We ran DFT (r2SCAN) on Fe2Pd6Sb in Fmmm and found that its Vzz(Fe) is 1.61 ×10²¹ V/m², its iron electric field gradient (EFG) asymmetry parameter is 0.80, its Vzz(Sb) is -2.99 ×10²¹ V/m², its antimony electric field gradient (EFG) asymmetry parameter is 0.52, its magnitude of the Sb quadrupole coupling constant is 39.2 MHz and its highest nuclear quadrupole resonance frequency of antimony is 11.2 MHz. We ran DFT (r2SCAN) on Rb2Sn(OH)6 in R-3 and found that its Vzz(Rb) is -2.32 ×10²¹ V/m², its rubidium electric field gradient (EFG) asymmetry parameter is 0.00, its magnitude of the Rb quadrupole coupling constant is 7.49 MHz, its highest nuclear quadrupole resonance frequency of rubidium is 3.74 MHz, its Vzz(Sn) is -3.01 ×10²¹ V/m² and its tin electric field gradient (EFG) asymmetry parameter is 0.00. We ran r²SCAN+rVV10 on Cs2Yb2BiP in P4mm and found that its Vzz(Bi) is 18.2 ×10²¹ V/m², its bismuth electric field gradient (EFG) asymmetry parameter is 0.00, its magnitude of the Bi quadrupole coupling constant is 185 MHz, its highest nuclear quadrupole resonance frequency of bismuth is 30.9 MHz, its Vzz(P) is 1.24 ×10²¹ V/m² and its phosphorus electric field gradient (EFG) asymmetry parameter is 0.00. We ran DFT (r2SCAN) on YAu6Al in C2/m and found that its Vzz(Y) is 2.19 ×10²¹ V/m², its yttrium electric field gradient (EFG) asymmetry parameter is 0.38, its Vzz(Al) is -2.32 ×10²¹ V/m², its aluminum electric field gradient (EFG) asymmetry parameter is 0.42, its magnitude of the Al quadrupole coupling constant is 8.23 MHz and its highest nuclear quadrupole resonance frequency of aluminum is 2.39 MHz.